{"compound": "Ac2MgO6Zr", "space_group": "P2_1/m, No. 11", "method": "r²SCAN", "total magnetic moment per atom [Bohr magnetons per atom]": 0.00}
{"compound": "H4La3Si", "space_group": "P4/mmm, No. 123", "method": "GGA-PBEsol", "square-wire resistivity ρ (w = 8 nm, T = 300 K) [micro-ohm cm]": 75.3}
{"compound": "B2Cd2O5", "space_group": "P-1, No. 2", "method": "HSE", "calculated bandgap [eV]": 4.32}
{"compound": "0.7-µm-thick Al3InAsP3 layer doped at 1 × 10¹⁵ cm⁻³", "method": "band-to-band tunnelling in the simulated diode, from HSE06-matched PBE bands", "remark": "an upper limit", "log10 of the tunneling current density at breakdown [A/cm²]": -20}
{"compound": "AgNi", "space_group": "P-3m1", "system": "on the lattice of RuNi", "method": "LDA", "DOS near EF (about ±0.2 eV) [states/eV per atom]": 1.013, "average vF [10⁵ m/s]": 2.608, "spin polarisation of the electronic states near the Fermi level [%]": -59.63, "largest single-site spin moment (m_max) [Bohr magnetons]": 0.463}
{"compound": "C4MoVW2", "space_group": "Pmm2, No. 25", "method": "SevenNet-0 (machine-learned potential)", "lowest zone-center optical phonon frequency (negative if imaginary) [cm-1]": 94.22}
{"compound": "Ba2Mn3CoAs4", "space_group": "P42/nnm", "method": "r²SCAN", "crystallographic density Dx [g/cm³]": 5.82, "crystal binding energy relative to isolated atoms [eV per atom]": 3.85}
{"compound": "Ba2O6PdU", "space_group": "C2/m, No. 12", "method": "r²SCAN+rVV10", "formation energy with respect to competing phases [meV atom⁻¹]": 25}
{"compound": "γ-MoC", "space_group": "P-6m2", "system": "+1.5% uniaxial strain along [11-20]", "method": "r²SCAN", "λep": 0.185, "electronic mean free path at T = 300 K [nm]": 21.77, "expt.": "unstrained MoC (phase not stated): electron–phonon coupling constant = 0.67"}
{"compound": "AgCd2InSe4", "space_group": "Pmn2_1, No. 31", "method": "r²SCAN+rVV10", "effective hole mass mh* along the direction of largest mass [m_0]": 1.56, "vertical energy spacing from the valence band edge to the next band below [eV]": 0.04, "smallest vertical gap to the next band up among states near the conduction band edge [eV]": 1.34, "smallest separation ΔE_min to the next band for near-edge hole states [eV]": 0.00, "magnitude of the exchange splitting of the conduction band edge [eV]": 0.00, "energy separation between the VBM and the opposite-spin valence band edge [eV]": 0.00}
{"compound": "AcO4Pt2", "space_group": "I4_1/a, No. 88", "method": "GGA-PBEsol", "volume [Å³/atom]": 13.6}
{"compound": "AuCaPt2Si", "space_group": "P4/nmm, No. 129", "method": "r²SCAN", "bulk modulus [GPa]": 134}
{"compound": "Ac2O4Sr", "space_group": "I-42d, No. 122", "method": "r²SCAN", "remark": "without LO-TO splitting", "highest Γ-point phonon frequency [cm-1]": 461}
{"compound": "NbV", "space_group": "Pm-3m, No. 221", "method": "GGA-PBE", "DOS near EF (about ±0.4 eV) [states/eV per atom]": 1.607, "mixing enthalpy (reference states: V and Nb, both in space group Im-3m) [meV atom⁻¹]": 55.61}
{"compound": "P2Rh2Sr", "space_group": "I4/mmm, No. 139", "method": "r²SCAN", "hyperbolic bandwidth [eV]": 0.00, "C*ab": 6, "L*": 69, "redness (a*)": 5, "CIE b*": 3, "minimum principal-axis plasma energy ħω_p,min [eV]": 3.91}
{"compound": "Al5GaP6", "space_group": "Pm, No. 6", "method": "HSE06@PBE", "calculated bandgap [eV]": 2.29}
{"compound": "MnBeAs", "space_group": "P4/nmm", "method": "HSE", "calculated bandgap [eV]": 0.00}
{"compound": "Cr2Se2Te", "system": "2D form, bilayer, 180° twist, Te on top of Cr", "method": "rev-vdW-DF2", "largest single-site spin moment (m_max) [Bohr magnetons]": 3.012}
{"compound": "rock-salt BrLi", "space_group": "Fm-3m, No. 225", "system": "without spin polarization", "method": "r²SCAN+rVV10", "crystallographic density Dx [g/cm³]": 3.59, "crystal binding energy relative to isolated atoms [eV per atom]": 3.29, "expt.": "BrLi (Fm-3m): density = 3.464 g/cm³ (298 K, given as specific gravity), cohesive energy = 622.48 kJ/mol (298 K)"}
{"compound": "Mn2O3", "space_group": "Immm", "method": "r²SCAN+U", "crystallographic density Dx [g/cm³]": 4.93, "formation energy with respect to competing phases [meV atom⁻¹]": 103, "DOS at the Fermi level [per eV per atom]": 0.23, "expt.": "Mn2O3 (phase not stated): density = 4.8 g/cm³"}
{"compound": "BaCu9P2", "space_group": "I4/mmm, No. 139", "method": "r²SCAN", "crystallographic density Dx [g/cm³]": 7.23, "formation energy with respect to competing phases [meV atom⁻¹]": 33, "crystal binding energy relative to isolated atoms [eV per atom]": 3.91, "DOS at the Fermi level [per eV per atom]": 0.36}
{"compound": "Cu3S2", "space_group": "P-4m2", "method": "r²SCAN", "volume [Å³/atom]": 15.6}
{"compound": "antifluorite GeMg2", "space_group": "Fm-3m, No. 225", "method": "PET-OMAD-S (machine-learned potential)", "volume [Å³/atom]": 21.4}
{"compound": "BAlN2", "space_group": "P-4m2", "method": "HSE", "calculated bandgap [eV]": 4.40}
{"compound": "BeF5Rb3", "space_group": "P-43m, No. 215", "method": "GGA-PBE", "crystallographic density Dx [g/cm³]": 3.27, "formation energy with respect to competing phases [meV atom⁻¹]": 24, "crystal binding energy relative to isolated atoms [eV per atom]": 4.26}
{"compound": "HfZrO4", "space_group": "P-4m2", "method": "HSEsol", "calculated bandgap [eV]": 5.92}
{"compound": "Ba2CuIO2", "space_group": "R-3m, No. 166", "method": "PET-OMAD-S (machine-learned potential)", "C44 [GPa]": 10.72, "Hill-averaged Poisson ratio": 0.355, "longitudinal sound speed in the polycrystalline material [km/s]": 3.382, "transverse acoustic velocity vT in polycrystalline form [km/s]": 1.605, "Debye temperature derived from elastic moduli [K]": 179.1}
{"compound": "B3NP2", "space_group": "Imm2, No. 44", "method": "PET-OMat-S (machine-learned potential)", "lowest zone-center optical phonon frequency (negative if imaginary) [cm-1]": 303.1}
{"compound": "AsKNi2", "space_group": "P6_3/mmc, No. 194", "method": "r²SCAN", "total magnetic moment per atom [Bohr magnetons per atom]": 0.00}
{"compound": "L21 AlCu2Sc", "method": "LDA", "C44 [GPa]": 78.63, "Hill-averaged Poisson ratio": 0.306, "longitudinal sound speed in the polycrystalline material [km/s]": 5.892, "transverse acoustic velocity vT in polycrystalline form [km/s]": 3.117, "Debye temperature derived from elastic moduli [K]": 431.3}
{"compound": "TiSiC2", "space_group": "P-4m2", "method": "GGA-PBEsol", "lattice parameter a [Å]": 3.177, "cell length c [Å]": 4.607, "crystallographic density Dx [g/cm³]": 3.570, "average nearest-neighbor distance ⟨dNN⟩ [Å]": 1.936, "d_min(C–first shell) [Å]": 1.909, "maximum distance from C to its first-shell neighbors [Å]": 2.018}
{"compound": "Cu2ScGaO4", "space_group": "R-3m", "system": "1 + 1 superlattice", "method": "MACE-MPA-0 (machine-learned potential)", "ΔHf [eV per atom]": -1.97}